We ran SCAN+rVV10 on NiO (nickelous oxide) (R$\bar{3}$m) and found that its net moment per formula unit is 0.00 μB.